1. cubic SnOS [P213, cubic], uniaxially strained by +2% along [110]: rev-vdW-DF2 (remark: doubtful: it includes the strain energy of another functional's geometry) strain-induced change in total energy 1.659 meV/atom
2. monoclinic Sn4GeSi7 [Pm, monoclinic], -2% isotropic strain within the (001) plane: PET-OMAD-S (machine-learned potential) strain-induced change in total energy 8.508 meV/atom, mean biaxial stress (tension positive) -2.867 GPa
3. rhombohedral ordered Mg0.5Zn0.5O [R-3m, rhombohedral], -1.5% isotropic strain within the (11-20) plane: rigid-ion Morse (force field) strain-induced change in total energy 4.870 meV/atom, mean biaxial stress (tension positive) -5.728 GPa
4. L11 PtCu [R-3m], +1% biaxial strain in the (0001) plane: PET-MAD-S 1.6 (machine-learned potential) strain-induced change in total energy 2.851 meV/atom, mean biaxial stress (tension positive) 3.294 GPa